Within DFT-r2SCAN, a (100) slab of Ca5Sn3O in #140 is found to have a work function of 3.09 eV.

A (010) slab of SrLaRh2O6 in #31 was studied in DFT-r2SCAN, where its work function equals 4.88 eV.

Within DFT-r2SCAN, a (001) slab of Ba2NiIrIn4 in #38 (top layer half a layer of Ba, then 2 In) is found to have a work function of 2.62 eV.

Within DFT-HSE06, a (11-20) slab of AgCu3Ni2Sn2 in #166 (8.6 Å film) is found to have a work function of 4.48 eV.

A (113) slab of FePd6Au in #123 was studied in DFT-r2SCAN, where its work function equals 4.96 eV.

A (11-20) slab of HfZr5N6 in #193 was studied in DFT-PBEsol, where its work function equals 3.14 eV.

Within r2SCAN+D3(BJ), a 2D sheet of beta-TcCl3 (2 layers) is found to have a work function of 5.60 eV.

A (001) slab of Ba2Pt5Au in #10 was studied in DFT-r2SCAN, where its work function equals 1.72 eV.

Within DFT-PBEsol, a (110) slab of MgCo3Al2 in #123 (4.0 Å film) is found to have a work function of 4.09 eV.

Within DFT-r2SCAN, the (102) surface of TiMnAl2 in P4/mmm (ending in TiMnAl2 over TiMnAl2) is found to have a work function of 4.46 eV.

A (010) slab of SrPdIn4 in #63 (top layer half a layer of In, then In) was studied in DFT-r2SCAN, where its work function equals 4.03 eV.

A (101) slab of La4SiO2 in #139 was studied in DFT-r2SCAN, where its work function equals 2.71 eV.

Within DFT-r2SCAN, a (01-12) slab of Pd3CuAl4 in #146 (top layer Pd (out of PdAl), then Al, Al, PdAl and Pd) is found to have a work function of 4.32 eV.

A (01-11) slab of delta-Ni2Al3 (top layer Al, then Ni) was studied in DFT-r2SCAN, where its work function equals 4.42 eV.

Within DFT-r2SCAN, a (015) slab of Ni2Ru in #71 is found to have a work function of 4.83 eV.

Within DFT-r2SCAN, the (001) surface of Ba2IrPtIn4 in Amm2 (ending in Ba over 2 In and Pt) is found to have a work function of 2.10 eV.

The (103) surface of NaPb2S3 in Immm was studied in DFT-r2SCAN, where its work function equals 5.02 eV.

A (20-21) slab of Co3Ni in #194 was studied in DFT-r2SCAN, where its work function equals 4.77 eV.

A (10-10) film of Sr2CaAg6 (about 7 Å thick ({11-20} on the underlying hexagonal axes)) was studied in HSEsol (remark: doubtful: the k-mesh, or the interpolation on it, may be too coarse), where its work function equals 3.39 eV.

Within DFT-r2SCAN, a (130) slab of LiMg3Ga3 in #63 is found to have a work function of 3.74 eV.

Within v2-sregTM, a (11-20) slab of InBiTe2 in #166 (6.7 Å film) (remark: doubtful) is found to have a work function of 4.14 eV.

Within DFT-r2SCAN, the (110) surface of AuZnAl in F-43m is found to have a work function of 4.46 eV.

The (0001) surface of SmCuSn in P63mc (ending in half a plane of Sm over Sn) was studied in DFT-r2SCAN, where its work function equals 2.40 eV.

Within DFT-PBEsol, a (10-10) slab of ZrTiInC in #186 is found to have a work function of 3.91 eV.